DFT results

We ran r2SCAN+U fit to orders, Monte Carlo on rhombohedral KCrF<sub>6</sub> in R-3 and found that its Curie temperature from exchange parameters fitted to energies of magnetic configurations is 1.0 K.